MgRu in P63/mmc
functional: r2SCAN meta-GGA
cell volume: 198.1 Å³
number of formula units Z: 6

Mg2Si2PSb3 in C2
functional: DFT (PBEsol)
unit cell volume: 435.1 Å³
number of atoms in the cell: 16
volume per atom: 27.19 Å³

Co2NiBe5 in P4/mmm
functional: DFT (PBEsol)
volume of the unit cell (Z = 1): 66.56 Å³

D023 ZrAl3 in I4/mmm
functional: r2SCAN meta-GGA
cell volume V: 276.0 Å³
number of atoms in the cell: 16

BaAu4Zn2 in I4/mmm
functional: r2SCAN meta-GGA
cell volume V (Z = 2): 281.3 Å³

AgLi4NBr2 in R-3m
functional: HSE06 hybrid DFT
conventional cell volume (hexagonal axes): 391.4 Å³
number of atoms in the cell: 24

GdOH in P4/nmm
functional: LDA+U
unit cell volume: 65.10 Å³
number of formula units Z: 2
volume per atom: 10.85 Å³

TiAlCo4 in F-43m
functional: r2SCAN meta-GGA
remark: doubtful
unit cell volume: 293.3 Å³
number of atoms in the cell: 24
volume per atom: 12.22 Å³

BaRh2Sb2 in I4/mmm
functional: r2SCAN meta-GGA
cell volume: 250.2 Å³
number of formula units Z: 2

rock-salt LuBi in Fm-3m
functional: DFT (PBEsol)
unit cell volume (8 atoms): 230.5 Å³

Ba2BiSb2 in C2/m
functional: r²SCAN+rVV10
volume of the unit cell (Z = 4): 742.0 Å³
volume per atom: 37.10 Å³

CaMgLa2 in Fm-3m
functional: MACE-MPA-0 (machine-learned potential)
volume of the unit cell (16 atoms): 547.6 Å³

Cr(BF4)F2 in R3m
functional: r²SCAN+U
volume of the conventional unit cell (hexagonal axes): 995.8 Å³
number of formula units Z: 9

ErMgAg in P-62m
functional: r2SCAN meta-GGA
unit cell volume: 204.9 Å³
number of formula units Z: 3

Ta2GeB3 in Cmcm
functional: r2SCAN meta-GGA
cell volume (24 atoms): 259.2 Å³

MoIr2Ga in P4/mmm
functional: r2SCAN meta-GGA
cell volume V: 57.30 Å³
number of formula units Z: 1